r2SCAN+U gives VZnO3 (Pnma, no. 62) a highest phonon frequency ω_max of 755 cm-1, a highest LO phonon frequency at Γ of 755 cm-1, an average phonon frequency ⟨ω⟩ of 351 cm-1, a Debye temperature from the mean phonon frequency of 674 K, a width of the largest phonon bandgap of 20 cm-1 and a ZPE of 65.3 meV/atom. DFT (r2SCAN) predicts that Sn2Cr3Se8 (C2/m, no. 12) (calculated at 300 K) has a phonon frequency below which 50% of the heat is carried of 35 cm-1 and a phonon frequency below which 90% of the heat is carried of 86 cm-1. DFT (r2SCAN) gives InYCa2 (P4mm, no. 99) a first-neighbor distance r(Y–In) of 3.23 Å, a first-neighbor distance r(Ca–In) of 3.33 Å and a nearest-neighbour Ca–Ca distance of 3.73 Å. DFT (r2SCAN) predicts that the (105) surface of Co2Pt3 (I4/mmm) has a work function Φ of 5.15 eV. r2SCAN+U gives CrPO4F (P-1, no. 2) a modulus of rigidity of 39.2 GPa, an elastic modulus of 95.8 GPa, a ν of 0.22, a volumetric mass density of 3.41 g/cc, a bulk modulus under hydrostatic loading of 48.0 GPa and a universal anisotropic index of 6.5. DFT (r2SCAN) predicts that Co6Fe5Cr (Immm, no. 71) has a net magnetic moment μ of 2.31 μB per atom. vdW-DF-cx predicts that LaSiAl (P63/mmc, no. 194) has an atomic volume of 22.6 Å³ per atom. DFT (r2SCAN) gives RhCo2Se6 (C2/m, no. 12) a 400–700 nm absorption cross section per volume of a sphere in water in the small-particle limit of 11 μm²/μm³ and a 700–1350 nm absorption cross section per volume of a sphere in water in the small-particle limit of 3.1 μm²/μm³. DFT (r2SCAN) gives CsCdHgGaSe4 (C2) an average distance d_avg from Hg to the 2 nearest atoms of 2.490 Å and an average distance d_avg from Cd to the 2 nearest atoms of 2.505 Å. r2SCAN+rVV10 gives In3Se4 (R-3m) a 400–700 nm absorption cross section per volume of a sphere in water in the small-particle limit of 7.9 μm²/μm³ and a 700–1350 nm absorption cross section per volume of a sphere in water in the small-particle limit of 12 μm²/μm³. mBEEF gives Sc2Ag2S3Se (C2, no. 5) (-2% (001) biaxial strain) a theoretical energy band gap of 2.07 eV. r2SCAN+rVV10 gives the hexagonal Ti(0001)/bcc Cr(100) interface, coincidence cell 2 a work of separation W_sep of 4.04 J/m^2 and a shortest interfacial contact distance of 2.47 Å. DFT (r2SCAN) gives Ta2Ba3NaO9 (P-3m1, no. 164) a density of states N(E) averaged over approximately EF ± 0.4 eV of 0.641 states/eV per atom. r2SCAN+rVV10 with HSE06 band edges gives the rhombohedral KDyS2(0001)/rhombohedral Ba2NF(0001) heterointerface (remark: 4f levels left out) a valence band discontinuity ΔEv (positive if higher in KDyS2) of 0.79 eV and a conduction band discontinuity ΔEc (positive if higher in KDyS2) of 2.11 eV. r2SCAN+rVV10 gives Pt5Ba12P (C2/m, no. 12) a ħω_p of 1.53 eV, a √⟨v_F²⟩ of 2.57 ×10⁵ m/s, a product of electrical resistivity ρ and carrier mean free path λ of 59.3 ×10⁻¹⁶ Ω m², a plasma frequency along the direction where it is lowest of 1.29 eV, a ħω_p (max) of 1.64 eV and a product of resistivity and electron mean free path along the most favourable axis of 53.7 ×10⁻¹⁶ Ω m². BLYP+U gives CoAuSe2 (P63/mmc, no. 194) (lattice parameters set to AuCoS2 values) a density of states N(E) averaged over approximately EF ± 0.2 eV of 0.124 states/eV per atom.